compound, space group, system, theory, remark, formation energy before geometry optimization [eV], change in total magnetic moment [μB]
Fe3Ga4, #12, "neutral vacancy on the gallium sublattice (V_Ga), Wyckoff position 4i (0.27, 0, 0.08), Ga-rich limit", DFT (r2SCAN), ends as Fe on Ga's site beside a vacancy of Fe, 1.99, 1.4